Computed values

tetragonal gallium aluminum phosphide GaAlP2 (P-4m2), (001)-plane biaxial strain: -2% / GGA-PBEsol / lattice parameter a: 3.780 Å / unit-cell parameter c: 5.550 Å / D_calc: 3.322 g cm⁻³ / average nearest-neighbor distance: 2.344 Å / min. Ga–1NN distance: 2.342 Å / longest Ga bond length in the first coordination shell: 2.342 Å
tetragonal zirconium iron arsenide ZrFe4As2 (P4_2/mnm) / r²SCAN / largest atom-resolved magnetic moment: 2.63 μ_B / magnetisation μ_0M: 1.16 T / Fermi-level spin polarization magnitude: 52 % / E(lowest non-FM order) − E(FM): 53 meV per magnetic atom
rhombohedral intermetallic AlCu (R-3m) / GGA-PBEsol / (ρλ)_ab: 6.663 10⁻¹⁶ Ω m² / (ρλ)_c: 10.21 10⁻¹⁶ Ω m²
zinc-blende BiGa, uniaxial strain ε = +1.6% along [001] / GGA-PBEsol / lowest optical phonon frequency at Γ (imaginary shown as negative): 177.8 cm^-1
tetragonal BeFe2O12Te4 (I-42d) / a learned potential, quasi-harmonic to first order, on a structure that the potential relaxed and DFT didn't / MLIP-predicted CLTE at T = 300 K, averaged over the three axes: 9.4 ×10⁻⁶ K⁻¹ / linear thermal expansivity α averaged over 300–1000 K with a machine-learned force field: 10.7 ×10⁻⁶ K⁻¹ / Grüneisen γ (300 K, ML potential): 0.52 / MLIP-predicted isochoric thermal pressure coefficient at 300 K: 1.07 MPa/K / lattice thermal expansion coefficient (1/a)(da/dT) at 300 K with an ML potential: 9.8 ×10⁻⁶ K⁻¹ / linear thermal expansion coefficient along the b axis at 300 K from a machine-learned potential: 9.8 ×10⁻⁶ K⁻¹
monoclinic AcGeRbSe4 (P2_1) / r²SCAN+rVV10 / heat of formation: -1.4 eV per atom
tin selenide SnSe2, 2D sheet, 2L, parallel orientation, Se eclipsing Se / LDA / binding energy per unit area between the two layers: 0.086 J/m2
hexagonal hafnium sulfide HfS2 (P6_3mc), 2D sheet, 1-layer / LDA / cleaving energy: 0.2 J/m2
B1 CsI / r²SCAN+rVV10 / calculated bandgap: 4.4 eV; vs experiment: CsI (CsCl type, Pm-3m): band gap = 6.1 eV (mostly low-temperature values)
ScF3 (Pm-3m) / AM05 (remark: doubtful) / directional harmonic mean hole mass ⟨1/m_h*⟩⁻¹: 3.722 m_0
Cu3PTe4 (I-42m) / HSE06 / calculated bandgap: 0.0 eV
trigonal Ba3F4Sb (P-3m1) / r²SCAN+rVV10 / cell volume per atom: 25 A^3/atom